First-principles data

Within r2SCAN+rVV10, C8H11N3O3S [No. 2] is found to have a N 2p orbital occupancy per atom of 3.6, a centroid of the occupied N 2p PDOS (E_VBM = 0) of -4.11 eV, a S 3p orbital occupancy per atom of 1.6 and a centroid of the occupied S 3p PDOS (E_VBM = 0) of -7.11 eV.

Sr6AuP2N [P21/c] was studied in r2SCAN+rVV10, where its formation energy relative to the convex hull equals 98 meV/atom, its cohesive energy equals 3.67 eV per atom, its ρ equals 4.53 g/cc and its formation enthalpy with spin-orbit coupling equals -0.928 eV per atom.

tin cadmium selenide (Sn5CdSe6) [No. 12] was studied in DFT (r2SCAN), where its average distance d_avg from Se to the 6 nearest atoms equals 2.991 Å.

Zr3Ge(100) (P42/n)/PtAl(100) (P213) was studied in r2SCAN+rVV10, where its work of separation per unit area equals 3.10 J m⁻², its minimum interfacial distance equals 2.50 Å and its contact potential V_c equals -0.96 eV.